We ran r2SCAN+D3(BJ) on ZrSn2S2Se4 [Cm, No. 8] and found that its unit cell volume is 455.8 Å³ and its number of formula units Z is 2. When BaSrTe2 [P4/mmm, No. 123] is calculated with LDA, the unit cell volume is 151.9 Å³, the number of formula units Z is 1 and the volume per atom is 37.98 Å³. We ran B3LYP on Magnéli phase V5O9 [P-1, No. 2] and found that its unit cell volume is 291.5 Å³ and its number of atoms in the cell is 28. When PtGe3Se3Te [P4/mmm] is calculated with PET-OMAD-S (machine-learned potential), the unit cell volume is 167.6 Å³ and the number of atoms in the cell is 8.